[r2SCAN+rVV10] Tl2ZnGeSe4 (I-42m, #121): number of electrons in occupied 6s states per Tl atom = 1.8, occupied Tl 6s band centre relative to the VBM = -4.62 eV, number of electrons in occupied 6p states per Tl atom = 1.1, number of electrons in occupied 3d states per Zn atom = 10, occupied Zn 3d band centre relative to the VBM = -6.63 eV, number of electrons in occupied 4s states per Ge atom = 1.3
[r2SCAN with HSE06 band edges] MgO (Fm-3m), interstitial Co (remark: further charges may be stable): number of unpaired spins in charge state +3 = 4, number of unpaired spins in charge state +2 = 3, number of unpaired spins in charge state +1 = 2, number of unpaired spins in charge state 0 = 1, number of unpaired spins in charge state -1 = 0.00
[HSE06+SOC] junction between In0.125Al0.4375Ga0.4375As and aluminum arsenide, strained to AlAs (001): barrier height for electrons going from In0.125Al0.4375Ga0.4375As to AlAs = -0.135 eV, barrier height for holes going from In0.125Al0.4375Ga0.4375As to AlAs = 0.390 eV, computed E_g(In0.125Al0.4375Ga0.4375As) = 1.738 eV, computed E_g(AlAs) = 1.992 eV
[r2SCAN meta-GGA] a-SiO2/(Ga,Lu)O_x/a-HfO2 (Ga:Lu = 50:50 in the interlayer) (remark: a learned potential made the glass): V_th shift = 0.022 V, additional thickness = 2.28 Å, per-cation energy referenced to the corresponding crystalline oxide = 0.212 eV
[r2SCAN with HSE06 band edges] rhodium diarsenide (P21/c, #14), Si on the As site, Wyckoff 4e, fractional coordinates (0.16, 0.13, 0.82), defect formation energy minimized over allowed chemical potentials: energy of formation for net charge 0 with the electron chemical potential at the VBM = 0.92 eV, energy of formation for net charge -1 with the electron chemical potential at the VBM = 0.93 eV
[r2SCAN+rVV10] orthorhombic BaPd(010)/tetragonal zirconia(001) interface: shortest nearest-neighbor distance across the interface = 2.56 Å, potential step due to the interface dipole = -1.67 eV
[DFT (PBEsol)] Ba2Lu2O5 (Ima2, #46), (100)-plane biaxial strain: +1.5%: computed E_g (direct) = 2.361 eV
[r2SCAN meta-GGA] NiAuSn (I4/mmm, #139), +1.5% uniaxial deformation along [100], cell otherwise fixed (remark: without LO-TO splitting): highest optical phonon frequency at Γ = 193 cm^-1